Simulation summary

formula  symmetry  case  theory  result
Ga5Sm3SiO14  P3  element: Sm  r2SCAN, harmonic  upper-to-lower edge frequency ratio of the lowest phonon band gap (r2SCAN, 1 if no gap) 1.05; vibrational zero-point energy at the r²SCAN level 69.9 meV atom⁻¹; r2SCAN vibrational entropy at 298 K 462 J/(mol K); samarium phonon band centre ωav (r2SCAN) 132 1/cm; samarium mean force constant ⟨F⟩ calculated with r2SCAN 208 N/m; square root of the one-axis MSD of samarium atoms at 0 K calculated with the r²SCAN functional 0.0329 Å
HoCsF4  C2/m  -  r2SCAN+rVV10, harmonic  upper-to-lower edge frequency ratio of the lowest phonon band gap (r2SCAN, 1 if no gap) 1.02; vibrational zero-point energy at the r²SCAN level 39.2 meV atom⁻¹; r2SCAN vibrational entropy at 298 K 193.8 J/(mol K)
K2SnF6  P31c  -  r2SCAN, harmonic  upper-to-lower edge frequency ratio of the lowest phonon band gap (r2SCAN, 1 if no gap) 1.07; vibrational zero-point energy at the r²SCAN level 43.5 meV atom⁻¹; r2SCAN vibrational entropy at 298 K 282.6 J/(mol K)
Tc4LaGe2  Cmmm  element: Ge  r2SCAN, harmonic  upper-to-lower edge frequency ratio of the lowest phonon band gap (r2SCAN, 1 if no gap) 1; vibrational zero-point energy at the r²SCAN level 33.5 meV atom⁻¹; r2SCAN vibrational entropy at 298 K 217.0 J/(mol K); germanium phonon band centre ωav (r2SCAN) 183 1/cm; germanium mean force constant ⟨F⟩ calculated with r2SCAN 153 N/m; square root of the one-axis MSD of germanium atoms at 0 K calculated with the r²SCAN functional 0.0373 Å
K2Mg2C3O9  P6_3/mmc  -  r2SCAN+rVV10, harmonic  upper-to-lower edge frequency ratio of the lowest phonon band gap (r2SCAN, 1 if no gap) 1.06; vibrational zero-point energy at the r²SCAN level 99.3 meV atom⁻¹; r2SCAN vibrational entropy at 298 K 280 J/(mol K)
BaRu2O6  P-31m  element: Ru  r2SCAN+rVV10, harmonic  upper-to-lower edge frequency ratio of the lowest phonon band gap (r2SCAN, 1 if no gap) 1.07; vibrational zero-point energy at the r²SCAN level 65.6 meV atom⁻¹; r2SCAN vibrational entropy at 298 K 187.2 J/(mol K); harmonic heat capacity CV at 298 K (r2SCAN) 171.0 J/(mol K); ruthenium phonon band centre ωav (r2SCAN) 254 1/cm; square root of the one-axis MSD of ruthenium atoms at 298 K calculated with the r²SCAN functional 0.072 Å
MoTiH3  P4/nmm  element: H  r2SCAN, harmonic  upper-to-lower edge frequency ratio of the lowest phonon band gap (r2SCAN, 1 if no gap) 3.44; vibrational zero-point energy at the r²SCAN level 154.7 meV atom⁻¹; r2SCAN vibrational entropy at 298 K 58.5 J/(mol K); harmonic heat capacity CV at 298 K (r2SCAN) 52.5 J/(mol K); hydrogen phonon band centre ωav (r2SCAN) 1248 1/cm; square root of the one-axis MSD of hydrogen atoms at 298 K calculated with the r²SCAN functional 0.126 Å
MoGeSi  I4mm  element: Ge  r2SCAN, harmonic  upper-to-lower edge frequency ratio of the lowest phonon band gap (r2SCAN, 1 if no gap) 1; vibrational zero-point energy at the r²SCAN level 44.1 meV atom⁻¹; r2SCAN vibrational entropy at 298 K 72.6 J/(mol K); harmonic heat capacity CV at 298 K (r2SCAN) 66.6 J/(mol K); germanium phonon band centre ωav (r2SCAN) 197 1/cm; square root of the one-axis MSD of germanium atoms at 298 K calculated with the r²SCAN functional 0.058 Å
Mo2NiLi7O10  P-1  -  harmonic phonons (r2SCAN, with PBEsol+U's Born charges)  upper-to-lower edge frequency ratio of the lowest phonon band gap (r2SCAN, 1 if no gap) 1; vibrational zero-point energy at the r²SCAN level 70.6 meV atom⁻¹; r2SCAN vibrational entropy at 298 K 324 J/(mol K); harmonic heat capacity CV at 298 K (r2SCAN) 374 J/(mol K)
Ni3Zr3Sb4  I-43d  element: Sb  r2SCAN+rVV10, harmonic  upper-to-lower edge frequency ratio of the lowest phonon band gap (r2SCAN, 1 if no gap) 1.12; vibrational zero-point energy at the r²SCAN level 30.0 meV atom⁻¹; r2SCAN vibrational entropy at 298 K 336 J/(mol K); antimony phonon band centre ωav (r2SCAN) 145 1/cm; antimony mean force constant ⟨F⟩ calculated with r2SCAN 170 N/m; square root of the one-axis MSD of antimony atoms at 0 K calculated with the r²SCAN functional 0.0332 Å
CsV3O6(SeO3)(TeO3)  P63  -  r2SCAN, harmonic  upper-to-lower edge frequency ratio of the lowest phonon band gap (r2SCAN, 1 if no gap) 1.08; vibrational zero-point energy at the r²SCAN level 71.6 meV atom⁻¹; r2SCAN vibrational entropy at 298 K 367 J/(mol K)
SnNaP  R3m  -  r2SCAN+rVV10, harmonic  upper-to-lower edge frequency ratio of the lowest phonon band gap (r2SCAN, 1 if no gap) 1.38; vibrational zero-point energy at the r²SCAN level 30.3 meV atom⁻¹; r2SCAN vibrational entropy at 298 K 109.2 J/(mol K)
TiHfBa2O6  Fm-3m  -  r2SCAN, harmonic  upper-to-lower edge frequency ratio of the lowest phonon band gap (r2SCAN, 1 if no gap) 1.34; vibrational zero-point energy at the r²SCAN level 55.1 meV atom⁻¹; r2SCAN vibrational entropy at 298 K 233 J/(mol K)
chalcopyrite MgSiN2  I-42d  -  r2SCAN, harmonic  upper-to-lower edge frequency ratio of the lowest phonon band gap (r2SCAN, 1 if no gap) 1.02; vibrational zero-point energy at the r²SCAN level 98.6 meV atom⁻¹; r2SCAN vibrational entropy at 298 K 43.2 J/(mol K)
Rh2Sb  Pnma  element: Sb  r2SCAN, harmonic  upper-to-lower edge frequency ratio of the lowest phonon band gap (r2SCAN, 1 if no gap) 1; vibrational zero-point energy at the r²SCAN level 27.1 meV atom⁻¹; r2SCAN vibrational entropy at 298 K 108.9 J/(mol K); antimony phonon band centre ωav (r2SCAN) 155 1/cm; antimony mean force constant ⟨F⟩ calculated with r2SCAN 198 N/m; square root of the one-axis MSD of antimony atoms at 0 K calculated with the r²SCAN functional 0.0336 Å
Cu2PdNiSr4  P-6m2  -  r2SCAN+rVV10, harmonic  upper-to-lower edge frequency ratio of the lowest phonon band gap (r2SCAN, 1 if no gap) 1; vibrational zero-point energy at the r²SCAN level 20.8 meV atom⁻¹; r2SCAN vibrational entropy at 298 K 343.2 J/(mol K)